First-principles data

## Ta6NbGa [Pm-3]
r2SCAN results
nearest-neighbour Ta–Ta distance: 2.59 angstrom
Ta–Nb nearest-neighbor distance: 2.91 angstrom
Ta–Ga nearest-neighbor distance: 2.92 angstrom

## K(110) on LaScO3(100) (orthorhombic perovskite structure)
r²SCAN+rVV10 results
vertical distance across the interface: 2.50 angstrom

## C7H5CuN5O3 [P-1]
r²SCAN+rVV10 results
net magnetization: 0.00 Bohr magnetons per atom

## Ag-Ga-Al compound AgGa3Al [P63mc]
r2SCAN results
reflectivity (450 nm): 88 %
reflectivity (550 nm): 90 %
reflectivity (633 nm): 90 %
reflectivity (650 nm): 89 %

## Ba2N2H [C2/c], -2% biaxial strain in the (001) plane
r2SCAN results
lowest optical phonon frequency at Γ (imaginary shown as negative): 69.87 1/cm

## Sr2PtIrO6 (strontium platinum iridium oxide) [C2/m], (110) slab, terminated by half a plane of Pt over O, from the bulk band edges
r2SCAN results
surface ionization potential: 4.31 eV

## Tl4TeSe4 [C2/m]
HSE06 results
calculated band gap: 0.19 eV

## stannite Cu2MgSnSe4
HSE06 results
cell volume per atom: 24.3 Å³ per atom